DFT results

monoclinic Ir$_2$AlSr$_6$O$_{12}$ (C2/m), for T = 300 K; r2SCAN; median mean free path (MFP) of heat-conducting phonons: 39 nm; median group velocity v$_g$ of the heat carriers: 3.1 km/s; median lifetime of heat-carrying phonons: 11 ps
Y6MnSi2S14 (P3), at 300 K; r2SCAN; median mean free path (MFP) of heat-conducting phonons: 45 nm; median group velocity v$_g$ of the heat carriers: 3.1 km/s; median lifetime of heat-carrying phonons: 9.8 ps
orthorhombic CaLiN (Pnma), for T = 300 K; r2SCAN; median mean free path (MFP) of heat-conducting phonons: 24 nm; median group velocity v$_g$ of the heat carriers: 4.0 km/s; median lifetime of heat-carrying phonons: 5.5 ps
cubic Al$_5$AuS$_8$ (F$\bar{4}$3m), for T = 600 K; r2SCAN; median mean free path (MFP) of heat-conducting phonons: 3.0 nm; median group velocity v$_g$ of the heat carriers: 2.6 km/s; median lifetime of heat-carrying phonons: 0.98 ps
Ba4Sb2O (I4mm), at 300 K; r2SCAN+rVV10; median mean free path (MFP) of heat-conducting phonons: 21 nm; median group velocity v$_g$ of the heat carriers: 1.8 km/s; median lifetime of heat-carrying phonons: 9.7 ps
beta-FeB (Pnma), at 300 K; r2SCAN; median mean free path (MFP) of heat-conducting phonons: 65 nm; median group velocity v$_g$ of the heat carriers: 3.7 km/s; median lifetime of heat-carrying phonons: 19 ps
hexagonal YBaGe$_4$N$_7$ (P6$_3$mc), for T = 300 K; r2SCAN; median mean free path (MFP) of heat-conducting phonons: 77 nm; median group velocity v$_g$ of the heat carriers: 3.4 km/s; median lifetime of heat-carrying phonons: 20 ps
rhombohedral Pt$_4$PdS$_8$ (R$\bar{3}$m), for T = 600 K; r2SCAN; median mean free path (MFP) of heat-conducting phonons: 5.0 nm; median group velocity v$_g$ of the heat carriers: 2.5 km/s; median lifetime of heat-carrying phonons: 2.1 ps
tetragonal GaInZnTe$_4$ (I$\bar{4}$), for T = 300 K; r2SCAN+rVV10; median mean free path (MFP) of heat-conducting phonons: 85 nm; median group velocity v$_g$ of the heat carriers: 1.6 km/s; median lifetime of heat-carrying phonons: 49 ps
cubic FeBa$_2$SbO$_6$ (Fm$\bar{3}$m), for T = 300 K; r2SCAN+U; median mean free path (MFP) of heat-conducting phonons: 35 nm; median group velocity v$_g$ of the heat carriers: 3.3 km/s; median lifetime of heat-carrying phonons: 9.9 ps
triclinic SnHf$_3$Sr$_4$O$_{12}$ (P$\bar{1}$), for T = 600 K; r2SCAN; median mean free path (MFP) of heat-conducting phonons: 11 nm; median group velocity v$_g$ of the heat carriers: 2.8 km/s; median lifetime of heat-carrying phonons: 3.6 ps
ZnBeSe2 (Cm), at 600 K; r2SCAN; median mean free path (MFP) of heat-conducting phonons: 61 nm; median group velocity v$_g$ of the heat carriers: 2.5 km/s; median lifetime of heat-carrying phonons: 21 ps
orthorhombic AlCaSr$_2$O$_4$F (Fmmm), for T = 300 K; r2SCAN; median mean free path (MFP) of heat-conducting phonons: 7.3 nm; median group velocity v$_g$ of the heat carriers: 3.0 km/s; median lifetime of heat-carrying phonons: 2.3 ps
Ni3(AsO4)2 (Cmce), at 300 K; r2SCAN+U; median mean free path (MFP) of heat-conducting phonons: 81 nm; median group velocity v$_g$ of the heat carriers: 3.5 km/s; median lifetime of heat-carrying phonons: 21 ps
Ag2InBSe4 (I-4), at 300 K; r2SCAN; median mean free path (MFP) of heat-conducting phonons: 3.3 nm; median group velocity v$_g$ of the heat carriers: 1.2 km/s; median lifetime of heat-carrying phonons: 3.2 ps
triclinic AlGaMgTeSe$_3$ (P1), for T = 600 K; r2SCAN+rVV10; median mean free path (MFP) of heat-conducting phonons: 44 nm; median group velocity v$_g$ of the heat carriers: 2.2 km/s; median lifetime of heat-carrying phonons: 18 ps
scheelite-type VYO$_4$ (I4$_1$/a), for T = 600 K; r2SCAN; median mean free path (MFP) of heat-conducting phonons: 11 nm; median group velocity v$_g$ of the heat carriers: 3.4 km/s; median lifetime of heat-carrying phonons: 2.6 ps
orthorhombic Ni$_2$Ge (Pnma), for T = 300 K; r2SCAN; median mean free path (MFP) of heat-conducting phonons: 5.3 nm; median group velocity v$_g$ of the heat carriers: 2.1 km/s; median lifetime of heat-carrying phonons: 2.3 ps
monoclinic AgCO$_3$ (C2/c), for T = 300 K; r2SCAN; median mean free path (MFP) of heat-conducting phonons: 15 nm; median group velocity v$_g$ of the heat carriers: 2.6 km/s; median lifetime of heat-carrying phonons: 4.8 ps
monoclinic Cr$_3$CuO$_8$ (C2/m), for T = 600 K; r2SCAN+U; median mean free path (MFP) of heat-conducting phonons: 3.2 nm; median group velocity v$_g$ of the heat carriers: 2.9 km/s; median lifetime of heat-carrying phonons: 1.1 ps
monoclinic FeLi$_3$K$_2$O$_4$ (P2$_1$/c), for T = 300 K; r2SCAN+U; median mean free path (MFP) of heat-conducting phonons: 19 nm; median group velocity v$_g$ of the heat carriers: 3.2 km/s; median lifetime of heat-carrying phonons: 5.4 ps
trigonal IrCrYO$_6$ (P$\bar{3}$1c), for T = 600 K; r2SCAN+U; median mean free path (MFP) of heat-conducting phonons: 16 nm; median group velocity v$_g$ of the heat carriers: 2.7 km/s; median lifetime of heat-carrying phonons: 5.6 ps
ScAlCO (R-3m), at 300 K; r2SCAN; median mean free path (MFP) of heat-conducting phonons: 64 nm; median group velocity v$_g$ of the heat carriers: 5.3 km/s; median lifetime of heat-carrying phonons: 13 ps
tetragonal FeMnSbO$_6$ (P4$_2$nm), for T = 300 K; r2SCAN+U; median mean free path (MFP) of heat-conducting phonons: 88 nm; median group velocity v$_g$ of the heat carriers: 4.1 km/s; median lifetime of heat-carrying phonons: 19 ps